formula	space group	functional	result
cubic NiCuAc2O6	Fm-3m	HSE	theoretical E_g (one spin channel) 3.67 eV
MnNi4Sb	C2/m	r²SCAN	d ln M/d ln V 0.90; K 166 GPa